According to HSE06, cubic CeO2 has a volume of the unit cell of 157.0 Å³ and a number of atoms in the cell of 12. At the r²SCAN+rVV10 level, Cs2HgBe2I6 in P-1 shows a conventional cell volume (11 atoms) of 456.4 Å³. At the r²SCAN+rVV10 level, CaPtBi2 in P4/nmm shows a conventional cell volume (8 atoms) of 205.4 Å³. At the LDA level, Pd2Au2Zn in I4/mmm shows a conventional cell volume (10 atoms) of 147.6 Å³. At the HSE06 level, AgCoS2 in C2/m shows a volume of the unit cell of 138.2 Å³ and a number of formula units Z of 2. At the PBEsol level, PbSnZn2Te4 in C2/m shows a unit cell volume (16 atoms) of 432.5 Å³ and a volume per atom of 27.03 Å³. At the r²SCAN level, ordered Ge0.25Si0.75O2 in P3_221 shows a unit cell volume of 461.9 Å³ and a number of atoms in the cell of 36. At the MACE-MPA-0 (machine-learned potential) level, ScZnAuC2 in P-4m2 shows a unit-cell volume (5 atoms) of 74.18 Å³ and a volume per atom of 14.84 Å³. At the r²SCAN level, SrVO3 in P2_1/m shows a unit cell volume (Z = 2) of 151.3 Å³ and a volume per atom of 15.13 Å³. At the r²SCAN level, RbLaSnBr6 in P312 shows a unit cell volume of 376.5 Å³, a number of atoms in the cell of 9 and a volume per atom of 41.84 Å³. According to r²SCAN, Ca2V2O7 in P41212 has a unit-cell volume of 601.0 Å³ and a number of atoms in the cell of 44. According to PBEsol, TiAlSb in P4/nmm has a cell volume of 113.7 Å³ and a number of formula units Z of 2. At the r²SCAN+U level, PtTiCl6 in Fdd2 shows a unit-cell volume of 1862 Å³ and a number of formula units Z of 8. According to r²SCAN+rVV10, (SF3)(BF4) in P23 has a volume of the unit cell of 526.3 Å³, a number of formula units Z of 4 and a volume per atom of 14.62 Å³. At the r²SCAN+rVV10 level, Cs2Rb2PdTe2Cl2 in Cmmm shows a unit cell volume of 616.7 Å³ and a number of formula units Z of 2. At the r²SCAN level, Ta2W2As in P4/nmm shows a unit cell volume of 168.9 Å³ and a number of formula units Z of 2. According to PBEsol, AgHg2InS4 in Cm has a unit cell volume (16 atoms) of 393.9 Å³ and a volume per atom of 24.62 Å³. At the LDA level, wurtzite InN shows a volume of the unit cell (4 atoms) of 60.41 Å³ and a volume per atom of 15.10 Å³. At the PBEsol level, Sc2O in P-3m1 shows a conventional cell volume (Z = 1) of 45.53 Å³ and a volume per atom of 15.18 Å³. According to r²SCAN+U, FrNp3O9 in P-1 has a volume of the unit cell (13 atoms) of 232.2 Å³. According to Tersoff (force field), ordered Si0.5Ge0.5 in P6_3mc has a unit cell volume of 170.2 Å³ and a number of atoms in the cell of 8. According to HISS, Zr3TiPd12 in P-3m1 has a cell volume V of 248.9 Å³ and a number of formula units Z of 1. According to WC, Tl2GeClBr3 in Immm has a volume of the conventional unit cell of 454.3 Å³ and a number of atoms in the cell of 14. At the HSE06+D3 level, AlInSi2Te6 in P312 shows a unit cell volume of 303.7 Å³ and a number of formula units Z of 1.